DFT results

Q: What does r2SCAN + SOC give for p-type carriers in wurtzite-derived Mg2SbN3?
A: The S (900 K, doping 1e+18 cm⁻³) is 801 uV/K, the S (900 K, doping 1e+19 cm⁻³) is 603 uV/K, the S (900 K, doping 1e+20 cm⁻³) is 407 uV/K and the S (900 K, doping 1e+21 cm⁻³) is 225 uV/K.

Task: estimate the r2SCAN + SOC result for p-type carriers in CaFe2O4-type strontium indium oxide.
Answer: S (900 K, doping 1e+18 cm⁻³) 881 uV/K, S (900 K, doping 1e+19 cm⁻³) 683 uV/K, S (900 K, doping 1e+20 cm⁻³) 485 uV/K and S (900 K, doping 1e+21 cm⁻³) 286 uV/K

Task: estimate the HSE06 + SOC result for electrons in half-Heusler TiNiSn [F-43m].
Answer: S (900 K, doping 1e+18 cm⁻³) -132 uV/K, S (900 K, doping 1e+19 cm⁻³) -268 uV/K, S (900 K, doping 1e+20 cm⁻³) -292 uV/K and S (900 K, doping 1e+21 cm⁻³) -126 uV/K

Task: estimate the r2SCAN + SOC result for p-type carriers in orthorhombic MgSn2O3 [Pnma].
Answer: S (900 K, doping 1e+18 cm⁻³) 619 uV/K, S (900 K, doping 1e+19 cm⁻³) 424 uV/K, S (900 K, doping 1e+20 cm⁻³) 229 uV/K and S (900 K, doping 1e+21 cm⁻³) 71 uV/K

Task: estimate the r2SCAN + SOC result for p-type carriers in trigonal BaPtTeO6 [P312] (remark: The holes are so heavy that they may hop rather than move in bands, which the calculation assumes).
Answer: S (900 K, doping 1e+18 cm⁻³) 838 uV/K, S (900 K, doping 1e+19 cm⁻³) 640 uV/K, S (900 K, doping 1e+20 cm⁻³) 441 uV/K and S (900 K, doping 1e+21 cm⁻³) 242 uV/K

Task: estimate the HSE06 + SOC result for p-type carriers in hexagonal YAuGe [P6_3mc].
Answer: S (900 K, doping 1e+18 cm⁻³) -14 uV/K, S (900 K, doping 1e+19 cm⁻³) -13 uV/K and S (900 K, doping 1e+20 cm⁻³) 0 uV/K

Task: estimate the HSE06 + SOC result for holes in GaGeO3 [P-31m].
Answer: S (900 K, doping 1e+18 cm⁻³) 750 uV/K, S (900 K, doping 1e+19 cm⁻³) 552 uV/K, S (900 K, doping 1e+20 cm⁻³) 356 uV/K and S (900 K, doping 1e+21 cm⁻³) 172 uV/K

Task: estimate the HSE06 + SOC result for p-type carriers in monoclinic CdZnTe2 [Cm].
Answer: S (900 K, doping 1e+18 cm⁻³) 614 uV/K, S (900 K, doping 1e+19 cm⁻³) 417 uV/K, S (900 K, doping 1e+20 cm⁻³) 231 uV/K and S (900 K, doping 1e+21 cm⁻³) 80 uV/K

Task: estimate the HSE06 + SOC result for p-type carriers in monoclinic scandium orthotantalate [P2_1/c].
Answer: S (900 K, doping 1e+18 cm⁻³) 744 uV/K, S (900 K, doping 1e+19 cm⁻³) 546 uV/K, S (900 K, doping 1e+20 cm⁻³) 350 uV/K and S (900 K, doping 1e+21 cm⁻³) 169 uV/K

Task: estimate the r2SCAN + SOC result for n-type carriers in monoclinic Bi4V2O11 [Cm].
Answer: S (900 K, doping 1e+18 cm⁻³) -720 uV/K, S (900 K, doping 1e+19 cm⁻³) -522 uV/K, S (900 K, doping 1e+20 cm⁻³) -329 uV/K and S (900 K, doping 1e+21 cm⁻³) -164 uV/K

Task: estimate the r2SCAN + SOC result for p-type carriers in monoclinic Ba2SnOF6 [Cc] (remark: The holes are so heavy that they may hop rather than move in bands, which the calculation assumes).
Answer: S (900 K, doping 1e+18 cm⁻³) 781 uV/K, S (900 K, doping 1e+19 cm⁻³) 582 uV/K, S (900 K, doping 1e+20 cm⁻³) 384 uV/K and S (900 K, doping 1e+21 cm⁻³) 181 uV/K

Q: What does HSE06 + SOC give for holes in Sr2La2O5 [Cmce]?
A: The S (900 K, doping 1e+18 cm⁻³) is 784 uV/K, the S (900 K, doping 1e+19 cm⁻³) is 586 uV/K, the S (900 K, doping 1e+20 cm⁻³) is 388 uV/K and the S (900 K, doping 1e+21 cm⁻³) is 196 uV/K.